Computed values

At the r2SCAN level, hexagonal Cu₂Cr₃S₅ [P6/mmm, no. 191] shows a unit cell volume of 222.3 Å³ and a number of atoms in the cell of 10.
According to r2SCAN, hexagonal Li₂O₂ [P6̄2m, no. 189] has a unit cell volume of 96.36 Å³ and a number of formula units Z of 3.